Computed values

Formula, Space group, Theory, Plasma frequency [eV], rms electron group velocity at EF [×10⁵ m/s], Resistivity–mean free path product (ρλ) [×10⁻¹⁶ Ω m²], "ħω_p,min [eV]", Maximum plasma energy ħω_p [eV], Resistivity–mean free path product along the best axis [×10⁻¹⁶ Ω m²]
orthorhombic CaIrZnSn, "Cmc21, No. 36", r²SCAN, 4.26, 5.79, 17.3, 2.54, 5.08, 13.5